We ran PBEsol+DMFT at 600 K with a fixed double counting on CCrHfV in P4/nmm (double counting: fixed, bands: pbesol, kelvin: 600) and found that its magnetic ions' share of the states at the poorer edge of the gap by DMFT, taken as 0 if there is no gap or a wide band sets it is 0.00 % and its electronic heat capacity coefficient by DMFT is 13.6 mJ/(mol K²).
We ran r²SCAN+DMFT at 600 K with a fixed double counting on Al<sub>5</sub>LaNi<sub>2</sub> in Immm and found that its magnetic ions' share of the states at the poorer edge of the gap by DMFT, taken as 0 if there is no gap or a wide band sets it is 0.00 % and its electronic heat capacity coefficient by DMFT is 6.32 mJ/(mol K²).
When VRh in P4/mmm (double counting: fixed, bands: pbesol, kelvin: 600) is calculated with PBEsol+DMFT at 600 K with a fixed double counting, the magnetic ions' share of the states at the poorer edge of the gap by DMFT, taken as 0 if there is no gap or a wide band sets it is 0.00 % and the electronic heat capacity coefficient by DMFT is 7.2 mJ/(mol K²).
We ran PBEsol+DMFT at 600 K with a fixed double counting on CuSiTi in Pnma and found that its magnetic ions' share of the states at the poorer edge of the gap by DMFT, taken as 0 if there is no gap or a wide band sets it is 0.00 % and its electronic heat capacity coefficient by DMFT is 5.13 mJ/(mol K²).
When VS2 in I-4m2 (double counting: fixed, bands: r2scan, kelvin: 600) is calculated with r²SCAN+DMFT at 600 K with a fixed double counting, the magnetic ions' share of the states at the poorer edge of the gap by DMFT, taken as 0 if there is no gap or a wide band sets it is 0.00 % and the electronic heat capacity coefficient by DMFT is 9.3 mJ/(mol K²).
We ran PBEsol+DMFT at 600 K with a fixed double counting on Fe<sub>3</sub>Ti<sub>5</sub> in P4/mmm and found that its magnetic ions' share of the states at the poorer edge of the gap by DMFT, taken as 0 if there is no gap or a wide band sets it is 0.00 % and its electronic heat capacity coefficient by DMFT is 19.92 mJ/(mol K²).
When SnTi<sub>5</sub> in Cmmm is calculated with PBEsol+DMFT at 600 K with a fixed double counting, the magnetic ions' share of the states at the poorer edge of the gap by DMFT, taken as 0 if there is no gap or a wide band sets it is 0.00 % and the electronic heat capacity coefficient by DMFT is 18.78 mJ/(mol K²).
When CoFe<sub>3</sub>Si<sub>4</sub>Y<sub>2</sub> in P4/nmm (double counting: fixed, bands: r2scan, kelvin: 600) is calculated with r²SCAN+DMFT at 600 K with a fixed double counting, the magnetic ions' share of the states at the poorer edge of the gap by DMFT, taken as 0 if there is no gap or a wide band sets it is 0.00 % and the electronic heat capacity coefficient by DMFT is 54 mJ/(mol K²).
We ran r²SCAN+DMFT at 600 K with a fixed double counting on NiSr<sub>2</sub>Zn in R3m (double counting: fixed, bands: r2scan, kelvin: 600) and found that its magnetic ions' share of the states at the poorer edge of the gap by DMFT, taken as 0 if there is no gap or a wide band sets it is 0.00 % and its electronic heat capacity coefficient by DMFT is 5.68 mJ/(mol K²).
When Al<sub>6</sub>C<sub>6</sub>Cr<sub>8</sub>LuTh<sub>3</sub> in Cm (double counting: fixed, bands: pbesol, kelvin: 600) is calculated with PBEsol+DMFT at 600 K with a fixed double counting, the magnetic ions' share of the states at the poorer edge of the gap by DMFT, taken as 0 if there is no gap or a wide band sets it is 0.00 % and the electronic heat capacity coefficient by DMFT is 96 mJ/(mol K²).
We ran r²SCAN+DMFT at 600 K with a fixed double counting on H<sub>3</sub>HfMn<sub>3</sub>SiTi in R3m (double counting: fixed, bands: r2scan, kelvin: 600) and found that its magnetic ions' share of the states at the poorer edge of the gap by DMFT, taken as 0 if there is no gap or a wide band sets it is 0.00 % and its electronic heat capacity coefficient by DMFT is 51.3 mJ/(mol K²).
We ran r²SCAN+DMFT at 600 K with a fixed double counting on C<sub>3</sub>HfTi<sub>2</sub> in P-3m1 (double counting: fixed, bands: r2scan, kelvin: 600) and found that its magnetic ions' share of the states at the poorer edge of the gap by DMFT, taken as 0 if there is no gap or a wide band sets it is 0.00 % and its electronic heat capacity coefficient by DMFT is 1.8 mJ/(mol K²).
We ran r²SCAN+DMFT at 600 K with a fixed double counting on C14 FeBe2 in P63/mmc (double counting: fixed, bands: r2scan, kelvin: 600) and found that its magnetic ions' share of the states at the poorer edge of the gap by DMFT, taken as 0 if there is no gap or a wide band sets it is 0.00 % and its electronic heat capacity coefficient by DMFT is 18.3 mJ/(mol K²). In the lab, FeBe2 (P63/mmc) shows a Sommerfeld coefficient of 4.32 mJ/(mol K²).
We ran PBEsol+DMFT at 600 K with a fixed double counting on Y4Fe3CoB4 in P-42m (double counting: fixed, bands: pbesol, kelvin: 600) and found that its magnetic ions' share of the states at the poorer edge of the gap by DMFT, taken as 0 if there is no gap or a wide band sets it is 0.00 % and its electronic heat capacity coefficient by DMFT is 35 mJ/(mol K²).
When Co<sub>4</sub>GaGe<sub>3</sub> in R3 is calculated with r²SCAN+DMFT at 600 K with a fixed double counting, the magnetic ions' share of the states at the poorer edge of the gap by DMFT, taken as 0 if there is no gap or a wide band sets it is 0.00 % and the electronic heat capacity coefficient by DMFT is 28.24 mJ/(mol K²).
When Al<sub>8</sub>Fe<sub>4</sub>Hf in I4/mmm (double counting: fixed, bands: r2scan, kelvin: 600) is calculated with r²SCAN+DMFT at 600 K with a fixed double counting, the magnetic ions' share of the states at the poorer edge of the gap by DMFT, taken as 0 if there is no gap or a wide band sets it is 0.00 % and the electronic heat capacity coefficient by DMFT is 131 mJ/(mol K²).